First-principles data

cubic Pd7 Ru1 (space group Fm-3m); r2SCAN + spin-orbit coupling; MAE per unit volume 1.02 MJ/m³; E_MAE 0.76 meV per magnetic atom
tetragonal Al2 Au1 Fe1 (space group P4/mmm); r2SCAN + spin-orbit coupling; MAE per unit volume 0.68 MJ/m³; E_MAE 0.24 meV per magnetic atom
orthorhombic Fe1 Pt2 Rh1 (space group Cmmm); r2SCAN + spin-orbit coupling; MAE per unit volume 1.29 MJ/m³; E_MAE 0.46 meV per magnetic atom; magnetic anisotropy field HK 3.6 T; magnetic hardness parameter √(K/(μ₀M_s²)) 1.41; theoretical (BH)_max 161 kJ/m³; spin part of the magnetisation 0.90 T
orthorhombic Co1 Rh1 Sb2 (space group Pmma); r2SCAN + spin-orbit coupling; MAE per unit volume 0.33 MJ/m³; E_MAE 0.15 meV per magnetic atom